{"formula": "YRhTeO6", "sg": "P-31c, #163", "case": "positive charge carriers (holes)", "xc": "HSE06 + spin-orbit coupling", "remark": "The holes are so heavy that they may hop rather than move in bands, which the calculation assumes", "max. power factor/τ (T = 300 K) [×10¹⁰ W/(m K² s)]": 16, "max. power factor/τ (T = 600 K) [×10¹⁰ W/(m K² s)]": 16, "max. power factor/τ (T = 900 K) [×10¹⁰ W/(m K² s)]": 16}
{"formula": "TlBS2", "sg": "R-3m, #166", "case": "positive charge carriers (holes)", "xc": "HSE06 + spin-orbit coupling", "max. power factor/τ (T = 300 K) [×10¹⁰ W/(m K² s)]": 19, "max. power factor/τ (T = 600 K) [×10¹⁰ W/(m K² s)]": 27, "max. power factor/τ (T = 900 K) [×10¹⁰ W/(m K² s)]": 31}
{"formula": "CaCl2", "sg": "P42/mnm", "case": "electrons", "xc": "r2SCAN + spin-orbit coupling", "(S²σ/τ)_max at T = 300 K subject to abs(S) ≥ 100 μV/K [×10¹⁰ W/(m K² s)]": 4.3}
{"formula": "CuSiAsS", "sg": "R3m, #160", "case": "positive charge carriers (holes)", "xc": "r2SCAN + spin-orbit coupling", "remark": "The undoped crystal's own electrons and holes change the coefficient by 10 μV/K or more up to 10¹⁹ per cm³ at 600 K and up to 10²⁰ at 900 K, and the second set's often at heavier doping and lower temperature too. Those values, of which some even have their sign reversed, hang on the gap, and on giving electrons and holes the same relaxation time. r2SCAN usually makes a gap too narrow. HSE06 gives these bands a gap of 0.99 eV", "max. power factor/τ (T = 300 K) [×10¹⁰ W/(m K² s)]": 10, "max. power factor/τ (T = 600 K) [×10¹⁰ W/(m K² s)]": 25, "max. power factor/τ (T = 900 K) [×10¹⁰ W/(m K² s)]": 41}
{"formula": "CdZn3S4", "sg": "P-43m, #215", "case": "positive charge carriers (holes)", "xc": "r2SCAN + spin-orbit coupling", "max. power factor/τ (T = 300 K) [×10¹⁰ W/(m K² s)]": 18, "max. power factor/τ (T = 600 K) [×10¹⁰ W/(m K² s)]": 51, "max. power factor/τ (T = 900 K) [×10¹⁰ W/(m K² s)]": 88}
{"formula": "Ba5Sb3F", "sg": "I4/mcm, #140", "case": "positive charge carriers (holes)", "xc": "r2SCAN + spin-orbit coupling", "remark": "The undoped crystal's own electrons and holes change the coefficient by 10 μV/K or more up to 10¹⁸ per cm³ at 900 K, and the second set's often at heavier doping and lower temperature too. Those values hang on the gap, and on giving electrons and holes the same relaxation time. r2SCAN usually makes a gap too narrow. HSE06 gives these bands a gap of 0.95 eV", "max. power factor/τ (T = 300 K) [×10¹⁰ W/(m K² s)]": 3.4, "max. power factor/τ (T = 600 K) [×10¹⁰ W/(m K² s)]": 9.2, "max. power factor/τ (T = 900 K) [×10¹⁰ W/(m K² s)]": 13}
{"formula": "Ba2MgAsP", "sg": "Cmc21, #36", "case": "positive charge carriers (holes)", "xc": "HSE06 + spin-orbit coupling", "max. power factor/τ (T = 300 K) [×10¹⁰ W/(m K² s)]": 4.2, "max. power factor/τ (T = 600 K) [×10¹⁰ W/(m K² s)]": 12, "max. power factor/τ (T = 900 K) [×10¹⁰ W/(m K² s)]": 19}
{"formula": "Sr3MgTa2O9", "sg": "P-3m1, #164", "case": "positive charge carriers (holes)", "xc": "HSE06 + spin-orbit coupling", "max. power factor/τ (T = 300 K) [×10¹⁰ W/(m K² s)]": 32, "max. power factor/τ (T = 600 K) [×10¹⁰ W/(m K² s)]": 61, "max. power factor/τ (T = 900 K) [×10¹⁰ W/(m K² s)]": 75}
{"formula": "SrGa2Te4", "sg": "I422, #97", "case": "negative charge carriers (e⁻)", "xc": "HSE06 + spin-orbit coupling", "max. power factor/τ (T = 300 K) [×10¹⁰ W/(m K² s)]": 1.9, "max. power factor/τ (T = 600 K) [×10¹⁰ W/(m K² s)]": 5.2, "max. power factor/τ (T = 900 K) [×10¹⁰ W/(m K² s)]": 9.3}
{"formula": "La2AuP2O", "sg": "C2/m", "case": "electrons", "xc": "HSE06 + spin-orbit coupling", "max. power factor/τ (T = 300 K) [×10¹⁰ W/(m K² s)]": 12, "max. power factor/τ (T = 600 K) [×10¹⁰ W/(m K² s)]": 30, "max. power factor/τ (T = 900 K) [×10¹⁰ W/(m K² s)]": 42}
{"formula": "HfTe5", "sg": "Cmcm, #63", "case": "positive charge carriers (holes)", "xc": "r2SCAN + spin-orbit coupling", "remark": "The undoped crystal's own electrons and holes change the coefficient by 10 μV/K or more up to 10¹⁹ per cm³ at 300 K, up to 10²⁰ at 600 K and up to 10²⁰ at 900 K, and the second set's often at heavier doping and lower temperature too. Those values, of which some even have their sign reversed, hang on the gap, and on giving electrons and holes the same relaxation time. r2SCAN can close a real gap. HSE06 gives these bands a gap of 0.06 eV", "(S²σ/τ)_max at T = 300 K subject to abs(S) ≥ 100 μV/K [×10¹⁰ W/(m K² s)]": 6.9}
{"formula": "MgS2O7", "sg": "P-1", "case": "electrons", "xc": "r2SCAN + spin-orbit coupling", "max. power factor/τ (T = 300 K) [×10¹⁰ W/(m K² s)]": 3.3, "max. power factor/τ (T = 600 K) [×10¹⁰ W/(m K² s)]": 9.1, "max. power factor/τ (T = 900 K) [×10¹⁰ W/(m K² s)]": 16}
{"formula": "CuGe2P3", "sg": "Cc, #9", "case": "positive charge carriers (holes)", "xc": "r2SCAN + spin-orbit coupling", "remark": "The undoped crystal's own electrons and holes change the coefficient by 10 μV/K or more up to 10¹⁸ per cm³ at 300 K, up to 10¹⁹ at 600 K and up to 10²⁰ at 900 K, and the second set's often at heavier doping and lower temperature too. Those values, of which some even have their sign reversed, hang on the gap, and on giving electrons and holes the same relaxation time. r2SCAN usually makes a gap too narrow. HSE06 gives these bands a gap of 0.64 eV", "(S²σ/τ)_max at T = 300 K subject to abs(S) ≥ 100 μV/K [×10¹⁰ W/(m K² s)]": 8.4}
{"formula": "YI3", "sg": "R-3, #148", "case": "negative charge carriers (e⁻)", "xc": "r2SCAN + spin-orbit coupling", "max. power factor/τ (T = 300 K) [×10¹⁰ W/(m K² s)]": 24, "max. power factor/τ (T = 600 K) [×10¹⁰ W/(m K² s)]": 35, "max. power factor/τ (T = 900 K) [×10¹⁰ W/(m K² s)]": 40}
{"formula": "Ca3W2N6", "sg": "I4/mmm, #139", "case": "negative charge carriers (e⁻)", "xc": "r2SCAN + spin-orbit coupling", "remark": "The undoped crystal's own electrons and holes change the coefficient by 10 μV/K or more up to 10²⁰ per cm³ at 300 K, up to 10²¹ at 600 K and up to 10²¹ at 900 K, and the second set's often at heavier doping and lower temperature too. Those values, of which some even have their sign reversed, hang on the overlap, and on giving electrons and holes the same relaxation time. r2SCAN can close a real gap. HSE06 gives these bands no gap", "max. power factor/τ (T = 600 K) [×10¹⁰ W/(m K² s)]": 0.22, "max. power factor/τ (T = 900 K) [×10¹⁰ W/(m K² s)]": 0.78}
{"formula": "GaAl3As4", "sg": "P-43m, #215", "case": "positive charge carriers (holes)", "xc": "HSE06 + spin-orbit coupling", "(S²σ/τ)_max at T = 300 K subject to abs(S) ≥ 100 μV/K [×10¹⁰ W/(m K² s)]": 8.2, "(S²σ/τ)_max at T = 600 K subject to abs(S) ≥ 100 μV/K [×10¹⁰ W/(m K² s)]": 33}